Compound  Space group  Case  Theory  Remark  Result  measured
Sr$_{12}$Al$_{14}$O$_{33}$  No. 82  -  r2SCAN shifted to the HSE06 gap  -  long-wavelength refractive index 1.63; electronic dielectric constant 2.65; n(589 nm) 1.65; double refraction at long wavelengths 0.013; optical birefringence at 589 nm 0.014; Abbe number V$_d$ 38  -
CaZn$_6$Ge$_2$  No. 123  -  r²SCAN  -  main component V$_{zz}$ of the EFG tensor at Ca 0.97 ×10²¹ V/m²; asymmetry parameter of the electric field gradient at Ca 0.00; magnitude of the Ca quadrupole coupling constant 0.959 MHz; highest ν$_{NQR}$(Ca) 0.205 MHz; main component V$_{zz}$ of the EFG tensor at Ge 9.67 ×10²¹ V/m²; asymmetry parameter of the electric field gradient at Ge 0.00  -
CaI2  P-3m1  on the r2SCAN+rVV10 structure  QSGW  -  theoretical E$_g$ 6.65 eV  band gap = 6.0 eV
ScCoB2  Pnma  -  r²SCAN  -  average interband dielectric loss factor ε″ over the 800–2500 nm band 28  -
($\bar{1}$ 1 1) HgIn$_6$Te$_4$ surface  No. 2  -  r2SCAN+rVV10  -  surface energy 0.36 J/m^2  -
Lu5In3O  I4/mcm  -  r²SCAN  -  Fermi-level density of states 0.24 per eV per atom  -
BiAl₂Se₄  P4/nnc  F replacing Se, in the growth environment that most promotes this defect  r2SCAN+rVV10 with HSE06 band edges  further charges may be stable  formation energy E$_f$ of the defect with charge +1 for a Fermi level at the top of the valence band -0.09 eV; formation energy E$_f$ of the defect with charge 0 for a Fermi level at the top of the valence band 1.99 eV; formation energy E$_f$ of the defect with charge -1 for a Fermi level at the top of the valence band 3.91 eV  -
Sc$_2$NiSn  No. 11  -  r²SCAN  -  main component V$_{zz}$ of the EFG tensor at Ni 1.42 ×10²¹ V/m²; asymmetry parameter of the electric field gradient at Ni 0.18; magnitude of the Ni quadrupole coupling constant 5.57 MHz; highest ν$_{NQR}$(Ni) 2.80 MHz; main component V$_{zz}$ of the EFG tensor at Sn 10.1 ×10²¹ V/m²; asymmetry parameter of the electric field gradient at Sn 0.08  -
Nb3Bi  Pm-3n  (221) surface  r²SCAN  -  surface energy 1.89 J/m^2  -
VB$_4$  No. 71  -  HISS  -  lowest Γ-point phonon frequency excluding acoustic modes (imaginary reported as negative) 437.0 cm⁻¹  -
MnRu2  Cm  -  r²SCAN  -  net magnetic moment μ 0.00 μB/atom  -
C15H14N2O5W  P21  -  r2SCAN+rVV10  -  main component V$_{zz}$ of the EFG tensor at W 18.8 ×10²¹ V/m²; asymmetry parameter of the electric field gradient at W 0.10  -